## GaMnTi [P6$_3$/mmc, No. 194]
r2SCAN results
interband contribution to ε$_2$ at 3 eV: 14
interband contribution to ε$_2$ at 5 eV: 8.1

## NiCaGe [C2/m, No. 12]
r2SCAN results
interband contribution to ε$_2$ at 3 eV: 8.0
interband contribution to ε$_2$ at 5 eV: 5.8

## GaZn$_2$Ni$_5$B$_2$ [P4/mbm, No. 127]
r2SCAN results
interband contribution to ε$_2$ at 3 eV: 7.3
interband contribution to ε$_2$ at 5 eV: 8.1

## IrMo$_3$V$_4$ [P4/mmm, No. 123]
r2SCAN results
interband contribution to ε$_2$ at 0.5 eV: 110
interband contribution to ε$_2$ at 0.75 eV: 70
interband contribution to ε$_2$ at 1 eV: 55
interband contribution to ε$_2$ at 1.25 eV: 44
interband contribution to ε$_2$ at 1.5 eV: 35
interband contribution to ε$_2$ at 2 eV: 31

## NiTaZr$_2$ [P4/mmm, No. 123]
r2SCAN results
interband contribution to ε$_2$ at 0.5 eV: 76
interband contribution to ε$_2$ at 0.75 eV: 67
interband contribution to ε$_2$ at 1 eV: 53
interband contribution to ε$_2$ at 1.25 eV: 51
interband contribution to ε$_2$ at 1.5 eV: 45
interband contribution to ε$_2$ at 2 eV: 27

## Mo$_2$P$_3$ [P-6m2, No. 187]
r2SCAN results
interband contribution to ε$_2$ at 0.5 eV: 4.1
interband contribution to ε$_2$ at 0.75 eV: 7.8
interband contribution to ε$_2$ at 1 eV: 10
interband contribution to ε$_2$ at 1.25 eV: 11
interband contribution to ε$_2$ at 1.5 eV: 11
interband contribution to ε$_2$ at 2 eV: 14

## Ag$_2$RhCa$_4$ [R-3m, No. 166]
r2SCAN results
interband contribution to ε$_2$ at 3 eV: 3.0
interband contribution to ε$_2$ at 5 eV: 4.5

## BaNbTeO6 [P-31c]
r2SCAN results
interband contribution to ε$_2$ at 0.5 eV: 0.00
interband contribution to ε$_2$ at 0.75 eV: 0.00
interband contribution to ε$_2$ at 1 eV: 0.00
interband contribution to ε$_2$ at 1.25 eV: 0.00
interband contribution to ε$_2$ at 1.5 eV: 0.21
interband contribution to ε$_2$ at 2 eV: 4.3

## Pt$_8$PdB$_5$ [C2/m, No. 12]
r2SCAN results
interband contribution to ε$_2$ at 0.5 eV: 69
interband contribution to ε$_2$ at 0.75 eV: 55
interband contribution to ε$_2$ at 1 eV: 38
interband contribution to ε$_2$ at 1.25 eV: 28
interband contribution to ε$_2$ at 1.5 eV: 24
interband contribution to ε$_2$ at 2 eV: 17

## La$_6$Si$_2$ON [Fm-3m, No. 225]
r2SCAN results
interband contribution to ε$_2$ at 0.5 eV: 28
interband contribution to ε$_2$ at 0.75 eV: 25
interband contribution to ε$_2$ at 1 eV: 11
interband contribution to ε$_2$ at 1.25 eV: 17
interband contribution to ε$_2$ at 1.5 eV: 13
interband contribution to ε$_2$ at 2 eV: 16

## Sr2Ga7Al [P-4m2]
r2SCAN results
interband contribution to ε$_2$ at 3 eV: 21
interband contribution to ε$_2$ at 5 eV: 5.1

## Mg4Pd5In [P4/mmm]
r2SCAN results
interband contribution to ε$_2$ at 0.5 eV: 42
interband contribution to ε$_2$ at 0.75 eV: 23
interband contribution to ε$_2$ at 1 eV: 9.5
interband contribution to ε$_2$ at 1.25 eV: 5.5
interband contribution to ε$_2$ at 1.5 eV: 4.2
interband contribution to ε$_2$ at 2 eV: 5.9